{"formula": "CaPdPt₂O₆ (calcium palladium platinum oxide)", "sg": "No. 65", "xc": "r²SCAN", "ΔE_hull [meV/atom]": 0.0, "E_coh [eV atom⁻¹]": 4.71, "density [g/cm3]": 8.89, "E_form (SOC) [eV atom⁻¹]": -1.269}
{"formula": "Hf6Al2N", "sg": "Fm-3m", "case": "neutral C interstitial, 36-atom cell, from the pure elements", "xc": "r²SCAN+SOC", "remark": "doubtful: it includes the strain energy of another functional's geometry", "defect formation enthalpy ΔH_f [eV]": -0.86}
{"formula": "BaSn₃S₄ (barium tin sulfide)", "sg": "No. 6", "xc": "r²SCAN+rVV10 and r²SCAN", "largest squared electromechanical coupling factor for thickness-shear vibration [%]": 2.1, "largest thin-film piezoelectric coefficient e_31,f [C m⁻²]": 0.53, "maximum thin-film energy harvesting figure of merit [GPa]": 1.1}
{"formula": "intermetallic Sr₄Pd₂Al₃", "sg": "No. 12", "xc": "r²SCAN", "L* (CIELAB colour)": 80, "a*": 1, "color parameter b*": 11, "C* (CIELAB color)": 11}
{"formula": "LiSrGa", "sg": "I4/mmm", "xc": "r²SCAN", "number of electrons in occupied 4s states per Ga atom": 1.4, "mean energy of the filled gallium 4s states measured from the Fermi level [eV]": -5.76, "number of electrons in occupied 4p states per Ga atom": 3.2, "mean energy of the filled gallium 4p states measured from the Fermi level [eV]": -1.24}
{"formula": "YNi2Ga5", "sg": "Immm", "case": "(103) surface, no spin", "xc": "GGA-PBEsol", "work function φ [eV]": 4.34}
{"formula": "Ag₂ScAlTe₄ (silver scandium aluminum telluride)", "sg": "No. 82", "xc": "r²SCAN+rVV10", "ΔE_f [eV atom⁻¹]": -0.56}
{"formula": "Li2CdSnS4", "sg": "Pmn21", "xc": "r²SCAN", "wavenumber ν̃ of the most intense IR line [cm^-1]": 350, "band strength A of the most intense IR absorption [km/mol]": 417, "combined IR intensity of all vibrational modes [km/mol]": 2535, "frequency of the highest polar LO mode [cm^-1]": 418}
{"formula": "Ba6PtS5", "sg": "C2/m", "case": "at 600 K", "xc": "r²SCAN+rVV10", "cubic anharmonicity of the forces at classical thermal amplitudes as a percentage of the harmonic term": 28, "Γ_4ph as a percentage of Γ_total for heat-carrying phonons": 12}
{"formula": "C₁₀H₂₀N₄O₄S", "sg": "No. 2", "xc": "r²SCAN+rVV10", "H–N nearest-neighbor distance [Å]": 1.02, "C–H nearest-neighbor distance [Å]": 1.09, "H–O nearest-neighbor distance [Å]": 1.20, "C–O nearest-neighbor distance [Å]": 1.23, "C–N nearest-neighbor distance [Å]": 1.32, "C–S nearest-neighbor distance [Å]": 1.68}
{"formula": "C₁₈H₂₆K₂N₂O₄S₄", "sg": "No. 2", "xc": "r²SCAN+rVV10", "in-plane m_e* [m_e]": 3.4, "density of states effective mass for electrons [m_e]": 5.9, "effective density of states at the conduction band edge at room temperature [cm⁻³]": 3.6e+20, "energy difference between the first and second conduction bands [eV]": 0.04, "hole effective mass m_h* [m_e]": 15, "m_h* (DOS) [m_e]": 10}
{"formula": "In0.3125Ga0.6875P/Si0.125Ge0.875 on GaAs(110)", "xc": "HSE06+SOC", "valence band offset E_v(In₀.₃₁₂₅Ga₀.₆₈₇₅P) − E_v(Si₀.₁₂₅Ge₀.₈₇₅) [eV]": -0.889, "calculated energy gap of In₀.₃₁₂₅Ga₀.₆₈₇₅P [eV]": 1.924, "calculated energy gap of Si₀.₁₂₅Ge₀.₈₇₅ [eV]": 0.764}